First-principles data

[DFT (PBEsol)] trigonal Sr₂Ag₂PBi [P3m1]: unit-cell volume = 155.0 Å³, number of atoms in the cell = 6, volume per atom = 25.83 Å³
[DFT (r2SCAN)] hexagonal Ag₆InSn [P6̄m2]: volume of the conventional unit cell (Z = 1) = 148.8 Å³, volume per atom = 18.60 Å³
[PBE+D3(BJ)] BiSb3Se6 [R3m]: unit cell volume (hexagonal axes, Z = 3) = 801.2 Å³, volume per atom = 26.71 Å³
[DFT (PBE)] tetragonal SrBeF₄ [P4/nbm]: cell volume V = 153.8 Å³, number of atoms in the cell = 12, volume per atom = 12.82 Å³
[hybrid DFT (HSE06)] orthorhombic Rb₃NaTe₂ [Pmn2₁]: volume of the unit cell = 508.6 Å³, number of formula units Z = 2
[DFT (PBEsol)] trigonal AlBiO₃ [P3̄m1]: conventional cell volume = 124.2 Å³, number of atoms in the cell = 10, volume per atom = 12.42 Å³
[DFT (PBEsol)] CaSiPAs [I212121]: volume of the unit cell (Z = 4) = 354.5 Å³
[r2SCAN+rVV10] monoclinic Mg₁₁HgAs₈ [Cc]: cell volume = 1890 Å³, number of formula units Z = 4